Computed values

Within r2SCAN+rVV10, a hexagonal C(0001)/rhombohedral ZnPdF6(0001) junction (remark: this method failed a lab check: work of separation) is found to have an ideal work of separation of 0.632 J m⁻².

U2BiN2 (I4/mmm) (+2.4% biaxial strain in the (001) plane, other dimensions held) was studied in PBEsol, where its average nearest-neighbor distance equals 2.489 Å, its minimum first-shell distance around N equals 2.254 Å and its longest N bond length in the first coordination shell equals 2.254 Å.

Within r²SCAN, KNbSi2O7 (#100) (remark: signs depend on the cell's orientation) is found to have a purely electronic Pockels coefficient r33 of -2.73 pm/V, a purely electronic Pockels coefficient r51 of -0.84 pm/V and a purely electronic Pockels coefficient r13 of -0.85 pm/V.

Within r²SCAN, Y2Ni16Zn (R3m) is found to have a cell volume per atom of 12.3 Å3/atom.